Calculated properties

Task: estimate the r2SCAN meta-GGA result for orthorhombic Sc7Au2S2 [Imm2].
Answer: total spin magnetic moment with spin-orbit coupling 2.39 μB per formula unit

Task: estimate the r2SCAN meta-GGA result for Ni5Ir2GaSi2 [P4/mbm].
Answer: total spin magnetic moment with spin-orbit coupling 0.45 μB per formula unit

Task: estimate the r2SCAN+U result for SnV3O9 [Cc].
Answer: total spin magnetic moment with spin-orbit coupling 1.00 μB per formula unit

Task: estimate the r2SCAN+rVV10 result for triclinic Y6IrCl10 [P-1].
Answer: total spin magnetic moment with spin-orbit coupling 0.90 μB per formula unit

Q: What does r2SCAN meta-GGA give for Ca4IrO6 [R-3c]?
A: The total spin magnetic moment with spin-orbit coupling is 0.87 μB per formula unit.

Task: estimate the r2SCAN meta-GGA result for Ni9ZnSb2 [P4/mmm].
Answer: total spin magnetic moment with spin-orbit coupling 0.97 μB per formula unit

Q: What does r2SCAN meta-GGA give for Ba5Ga2Sn [I4/mcm]?
A: The total spin magnetic moment with spin-orbit coupling is 1.52 μB per formula unit.

Task: estimate the r2SCAN meta-GGA result for η-carbide W3Co3C.
Answer: total spin magnetic moment with spin-orbit coupling 5.00 μB per formula unit